At the r²SCAN level, ZrAsS (Immm) shows a density of states at the Fermi level of 0.20 per eV per atom.

At the r²SCAN level, hexagonal Ni13Er3B2 (P6/mmm, #191) shows a density of states at the Fermi level of 0.50 per eV per atom.

At the r²SCAN level, monoclinic Ni5Nd2B4 (C2/m, #12) shows a density of states at the Fermi level of 0.47 per eV per atom.

According to r²SCAN, tetragonal TcCeAsN (P4/nmm, #129) has a density of states at the Fermi level of 0.34 per eV per atom.

According to r²SCAN, RbPtGe2 (Cmcm) has a density of states at the Fermi level of 0.37 per eV per atom.

According to r²SCAN, orthorhombic Pd2Ca2Ge (Fdd2, #43) has a density of states at the Fermi level of 0.23 per eV per atom.

According to r²SCAN, monoclinic GaRh2Y2 (C2/c, #15) has a density of states at the Fermi level of 0.46 per eV per atom.

At the r²SCAN level, cubic CuMg (Pm-3m, #221) shows a density of states at the Fermi level of 0.28 per eV per atom.

At the r²SCAN level, Sr2Pd3Zn4Ga (P-4m2) shows a density of states at the Fermi level of 0.44 per eV per atom.

According to r²SCAN, monoclinic Rh3Co3W2 (Pm, #6) has a density of states at the Fermi level of 0.56 per eV per atom.

According to r²SCAN, trigonal Ti3PO2 (P-3m1, #164) has a density of states at the Fermi level of 0.49 per eV per atom.

At the r²SCAN level, FeRhIr2 (Pmm2) shows a density of states at the Fermi level of 0.92 per eV per atom.

At the r²SCAN level, orthorhombic PtNi2Hf5 (Ibam, #72) shows a density of states at the Fermi level of 0.96 per eV per atom.

At the r²SCAN level, orthorhombic Ga4Mg2La (Immm, #71) shows a density of states at the Fermi level of 0.39 per eV per atom.

At the r²SCAN level, orthorhombic Pt3Y2Si5 (Ibam, #72) shows a density of states at the Fermi level of 0.23 per eV per atom.

According to r²SCAN, MoRh4Pt2 (P1) has a density of states at the Fermi level of 0.84 per eV per atom.

According to r²SCAN, tetragonal ZnRu4Ti3 (P4/mmm, #123) has a density of states at the Fermi level of 0.47 per eV per atom.

At the r²SCAN level, UB2C (Pmma) shows a density of states at the Fermi level of 0.43 per eV per atom.

According to r²SCAN, tetragonal Zn3Ni12Hf (P4/mmm, #123) has a density of states at the Fermi level of 0.63 per eV per atom.

According to r²SCAN, monoclinic Ir2NiMg (C2/m, #12) has a density of states at the Fermi level of 0.84 per eV per atom.

According to r²SCAN, trigonal Al8ZrY3 (P3m1, #156) has a density of states at the Fermi level of 0.46 per eV per atom.

According to r²SCAN, monoclinic RuY2GeSi (C2/m, #12) has a density of states at the Fermi level of 0.49 per eV per atom.

According to r²SCAN, tetragonal AlIr2ZrCa (I-4m2, #119) has a density of states at the Fermi level of 0.49 per eV per atom.

At the r²SCAN level, tetragonal Rh4HfY3 (P4/mmm, #123) shows a density of states at the Fermi level of 0.51 per eV per atom.